Crystal, Symmetry, Theory, Formation enthalpy [eV per atom], measured
Ru2Bi2O7 pyrochlore, -, r2SCAN meta-GGA, -1.23, -
RhBa2O4, I41/acd, r2SCAN meta-GGA, -2.15, -
MoAgLiO4, I-4, BEEF-vdW, -1.77, -
Ti2Co2RhIrSi2, P-4m2, r2SCAN meta-GGA, -0.79, -
Mg7La3Ge4, C2/m, r2SCAN meta-GGA, -0.53, -
Zn2NiSc3, P4/mmm, r²SCAN-L, -0.42, -
SnTe, F-43m, HSEsol, 0.10, SnTe (Fm-3m): formation enthalpy -14.5 kcal/mol (298 K)
BiMgBaH, P3m1, r2SCAN meta-GGA, -0.80, -
ordered Sn0.5Ge0.5S, Pm, DFT-LDA, -0.43, -
MgMn2Au4Al, P4/mmm, r2SCAN meta-GGA, -0.42, -
ZnLu2Se4, Fd-3m, r2SCAN meta-GGA, -1.71, -
MnKCl4, C2/c, r²SCAN+U+rVV10, -1.59, -